DFT results

* Cu2InGaTe4 [I-4]: r2SCAN meta-GGA unit cell volume 497.4 Å³, number of formula units Z 2
* Zn<sub>5</sub>S<sub>2</sub>Te<sub>3</sub> [Imm2]: DFT (PBEsol) unit cell volume 482.4 Å³, number of formula units Z 2, volume per atom 24.12 Å³
* SrCuScSe<sub>3</sub> [P2<sub>1</sub>/m]: r2SCAN meta-GGA unit cell volume (Z = 2) 282.4 Å³
* MgMnInO<sub>4</sub> [P4<sub>1</sub>22]: r2SCAN+U unit cell volume (28 atoms) 331.5 Å³
* Sn<sub>2</sub>HgSeTe<sub>2</sub> [P-3m1]: PET-OMAD-S (machine-learned potential) unit cell volume (6 atoms) 167.3 Å³
* SiP<sub>2</sub> [Pnnm]: r2SCAN+rVV10 unit cell volume (6 atoms) 95.76 Å³
* Zn5STe4 [R3m]: MACE-MPA-0 (machine-learned potential) unit cell volume (hexagonal axes) 839.0 Å³, number of formula units Z 3
* SrAu<sub>3</sub> [R-3m]: HSE06 hybrid DFT unit cell volume (hexagonal axes, Z = 3) 294.8 Å³